First-principles data

[r²SCAN] KBi₄F₁₃ in I4̄, self-localized electron: E_ST = 1.45 eV, E_c − E_t = 3.49 eV, lattice distortion energy = 2.04 eV, hopping barrier = 0.75 eV
[HSE06] BaSr₃Pd in I4mm: cell volume per atom = 48.6 Å³/atom